{"compound": "TlClO4", "space_group": "Pnma", "method": "r²SCAN", "shortest Cl–O bond length [Å]": 1.44, "shortest Tl–O bond length [Å]": 2.96}
{"compound": "Mg6Rh5Ga", "space_group": "Immm", "method": "r²SCAN", "shortest Mg–Rh bond length [Å]": 2.61, "shortest Mg–Ga bond length [Å]": 2.80}
{"compound": "calcium orthostannate", "space_group": "Pbam", "method": "r²SCAN", "shortest Sn–O bond length [Å]": 2.03, "shortest Ca–O bond length [Å]": 2.35}
{"compound": "LaNiAl9", "space_group": "P63/mmc", "method": "r²SCAN", "shortest Ni–Al bond length [Å]": 2.47, "shortest La–Al bond length [Å]": 3.29}
{"compound": "ScZr2Al6", "space_group": "P6/mmm", "method": "r²SCAN", "NN Al–Al separation [Å]": 2.55, "shortest Sc–Al bond length [Å]": 3.01, "shortest Zr–Al bond length [Å]": 3.01}
{"compound": "Na5CaBr7", "space_group": "Cmcm", "method": "r²SCAN+rVV10", "shortest Na–Br bond length [Å]": 2.87, "shortest Ca–Br bond length [Å]": 2.91}
{"compound": "Rb2K2OsO4", "space_group": "C2/m", "method": "r²SCAN", "shortest Os–O bond length [Å]": 1.90, "shortest K–O bond length [Å]": 2.63, "shortest Rb–O bond length [Å]": 2.86}
{"compound": "Y2Cu2O5", "space_group": "C2/m", "method": "r²SCAN", "shortest Cu–O bond length [Å]": 1.88, "shortest Y–O bond length [Å]": 2.26}
{"compound": "CsRb2AgF6", "space_group": "P21/c", "method": "r²SCAN", "shortest Ag–F bond length [Å]": 2.08, "shortest Rb–F bond length [Å]": 2.76, "shortest Cs–F bond length [Å]": 2.82}
{"compound": "Na3Sm2BiS6", "space_group": "C2/m", "method": "r²SCAN", "shortest Sm–S bond length [Å]": 2.81, "shortest Bi–S bond length [Å]": 2.83, "shortest Na–S bond length [Å]": 2.92}
{"compound": "Sc3Au4Al2", "space_group": "C2/m", "method": "r²SCAN", "shortest Au–Al bond length [Å]": 2.50, "shortest Sc–Au bond length [Å]": 2.87}
{"compound": "Zr2Te4O11Cl2", "space_group": "P-1", "method": "r²SCAN+rVV10", "shortest Te–O bond length [Å]": 1.83, "shortest Zr–O bond length [Å]": 2.01, "shortest Te–Cl bond length [Å]": 2.81}
{"compound": "AcGaNpO6", "space_group": "P312", "method": "r²SCAN", "shortest Ga–O bond length [Å]": 2.00, "shortest Np–O bond length [Å]": 2.07, "shortest Ac–O bond length [Å]": 2.53}
{"compound": "RbNa2CuS2", "space_group": "I4/mmm", "method": "r²SCAN+rVV10", "shortest Cu–S bond length [Å]": 2.10, "shortest Na–S bond length [Å]": 2.75, "shortest Rb–Cu bond length [Å]": 3.39}
{"compound": "Fr2AgBi", "space_group": "Cmcm", "method": "r²SCAN+rVV10", "shortest Ag–Bi bond length [Å]": 2.76, "shortest Fr–Ag bond length [Å]": 3.90}
{"compound": "Ta3V3C", "space_group": "Fd-3m", "method": "r²SCAN", "shortest Ta–C bond length [Å]": 2.20, "NN V–V separation [Å]": 2.51}
{"compound": "KSrCrCl6", "space_group": "P-31c", "method": "r²SCAN+U+rVV10", "shortest Cr–Cl bond length [Å]": 2.37, "shortest Sr–Cl bond length [Å]": 2.88, "shortest K–Cl bond length [Å]": 3.07}
{"compound": "Sc4PSe2S", "space_group": "P2/m", "method": "r²SCAN", "shortest Sc–P bond length [Å]": 2.57, "shortest Sc–S bond length [Å]": 2.61, "shortest Sc–Se bond length [Å]": 2.76}
{"compound": "LiAgCuBr4", "space_group": "Imma", "method": "r²SCAN+rVV10", "shortest Cu–Br bond length [Å]": 2.41, "shortest Li–Br bond length [Å]": 2.61, "shortest Ag–Br bond length [Å]": 2.64}
{"compound": "Sr3Ce2PaN6", "space_group": "C2/m", "method": "r²SCAN", "shortest Pa–N bond length [Å]": 2.35, "shortest Ce–N bond length [Å]": 2.49, "shortest Sr–N bond length [Å]": 2.70}
{"compound": "Ba3IrO6", "space_group": "Fm-3m", "method": "r²SCAN", "shortest Ir–O bond length [Å]": 1.92, "shortest Ba–O bond length [Å]": 2.48}
{"compound": "NpVF6", "space_group": "Fm-3m", "method": "r²SCAN+U", "shortest V–F bond length [Å]": 2.05, "shortest Np–F bond length [Å]": 2.19}
{"compound": "LaYPt4In2", "space_group": "P-6m2", "method": "r²SCAN", "shortest Pt–In bond length [Å]": 2.76, "shortest Y–Pt bond length [Å]": 3.01, "shortest La–Pt bond length [Å]": 3.10}
{"compound": "Y5Rh2Au", "space_group": "I4/mcm", "method": "r²SCAN", "shortest Y–Rh bond length [Å]": 2.85, "shortest Y–Au bond length [Å]": 3.20}